crystal; space group; system; functional; remark; result
RuIrCuZn; F-43m; -; optB88-vdW; doubtful: the average over energy may be far from the value at the Fermi level itself, and can even change the other way; density of states N(E) averaged over approximately E_F ± 0.2 eV 0.926 states/eV per atom
MnIr5Ga4; P4/mmm; -; DFT (r2SCAN); -; "Mn 3d partial density of states at the Fermi level per eV per Mn atom 0.15; Ir 5d partial density of states at the Fermi level per eV per Ir atom 0.22; Ga 4s partial density of states at the Fermi level per eV per Ga atom 0.032; Ga 4p partial density of states at the Fermi level per eV per Ga atom 0.048"
dicesium tin hexaiodide double perovskite; -; holes; HSE06 + SOC; -; "peak τ-scaled power factor σS²/τ at 300 K 8.9 ×10¹⁰ W/(m K² s); peak τ-scaled power factor σS²/τ at 600 K 23 ×10¹⁰ W/(m K² s); peak τ-scaled power factor σS²/τ at 900 K 33 ×10¹⁰ W/(m K² s)"
Cs2AcLaSe4; P2/m; -; rev-vdW-DF2; -; V/N 36.9 A^3/atom